compound; symmetry; system; theory; remark; result; expt.
trigonal Ti2C; P-3m1, #164; -; r²SCAN; -; "density 4.491 g/cc; average nearest-neighbor distance 2.113 Å; a-axis lattice constant 3.059 Å; cell parameter along the c axis 4.915 Å; minimum pair distance r_min around Ti sites 2.113 Å"; -
monoclinic Pd8AuAl2; C2/m, #12; -; r²SCAN; -; "volume-normalized absorption cross section of a small nanosphere in water (400–700 nm) 20 μm²/μm³; volume-normalized absorption cross section of a small nanosphere in water (700–1350 nm) 4.4 μm²/μm³"; -
tetragonal CaPd2P2; I4/mmm, #139; -; r²SCAN; -; net magnetization 0.0 μB/atom; -
orthorhombic BaAu10Sb; Pmmm, #47; 121Sb Mössbauer parameters; r²SCAN; -; "Sb isomer shift δ (vs. InSb) -4.84 mm/s; quadrupolar coupling constant at the Sb nucleus 6.74 mm/s; zz component of the Sb electric-field-gradient tensor in its principal axis system -15.4 ×10²¹ V/m²; asymmetry parameter η of the Sb EFG tensor 0.37"; -
junction between Ge and Sn0.09375Si0.90625, coherently strained to (001)-oriented Sn0.09375Si0.90625; -; -; HSE06 + SOC; -; "band offset CBM(Si0.90625Sn0.09375) − CBM(Ge) -0.483 eV; band offset VBM(Ge) − VBM(Si0.90625Sn0.09375) 0.658 eV; computed Eg(Ge) 0.677 eV"; -
Mo2SeS3; P3m1; electrons; r2SCAN + SOC; The undoped crystal's own electrons and holes change the coefficient by 10 μV/K or more up to 10¹⁹ per cm³ at 900 K, and the second set's often at heavier doping and lower temperature too. Those values hang on the gap, and on giving electrons and holes the same relaxation time. r2SCAN usually makes a gap too narrow. HSE06 gives these bands a gap of 1.16 eV; (PF/τ)_max (300 K, abs(S) ≥ 100 μV/K) 9.1 ×10¹⁰ W/(m K² s); -
Y2NiAu; Amm2; -; r²SCAN; -; "Drude plasma frequency 4.10 eV; Fermi velocity vF (rms) 4.92 ×10⁵ m/s; resistivity–mean free path product (ρλ) 15.4 ×10⁻¹⁶ Ω m²; minimum plasma frequency 3.18 eV; highest plasma frequency ωp in any direction 4.59 eV; ρλ product along the best axis 12.5 ×10⁻¹⁶ Ω m²"; -
hexagonal HfNiGa; P-62c, #190; -; r²SCAN; -; D(EF) 0.34 per eV per atom; -
rhombohedral TiW2N3; R32, #155; -; r²SCAN; -; "density 12.81 g/cc; cohesive energy 6.74 eV atom⁻¹; Fermi-level density of states 0.37 per eV per atom"; -
(10-10) trigonal Zn2Al7 surface; P-31m, #162; slab thickness = 16.9 Å; HSE; doubtful: it includes the strain energy of another functional's geometry; surface energy 0.9 J m-2; -
tetragonal Y2MnRh4Ge3; P-4m2, #115; -; r²SCAN; -; net magnetization 0.0 μB/atom; -
hexagonal W3MoSe8; P-6m2, #187; -; r²SCAN; -; "single-axis r.m.s. amplitude of vibration of Se at 0 K 3.6 pm; single-axis r.m.s. amplitude of vibration of Se at 300 K 7.4 pm; single-axis r.m.s. amplitude of vibration of Mo at 0 K 3.2 pm; single-axis r.m.s. amplitude of vibration of Mo at 300 K 6.7 pm; single-axis r.m.s. amplitude of vibration of W at 0 K 2.7 pm; single-axis r.m.s. amplitude of vibration of W at 300 K 6.6 pm"; -
orthorhombic TaMoAsP; Imm2, #44; uniaxial [100] strain of +0.75%; GGA-PBEsol; -; V/N 16 Å³/atom; -
orthorhombic AsSe; P212121, #19; -; r2SCAN + SOC; -; bandgap (r2SCAN, SOC included) 0.85 eV; AsSe (amorphous): optical gap = 2.0 eV (approximate)
Mn3RhTe8; R-3m; -; r2SCAN+rVV10; -; "μ_0M_s 0.32 T; spin polarization at EF 45 %"; -
rhombohedral Sc2CrVO6; R3, #146; -; r2SCAN+U; -; "r.m.s. amplitude of thermal vibration of O along the c-axis at T = 298 K 0.074 Å; square root of the mean-square displacement (MSD) of O along an axis normal to c at 298 K 0.069 Å"; -